Computed values

Crystal, Symmetry, Functional, Unit cell volume (24 atoms) [Å³], Volume per atom [Å³]
Hf-Pt-Cu compound HfPtCu4, "F-43m, cubic", DFT-PBEsol, 313.5, 13.06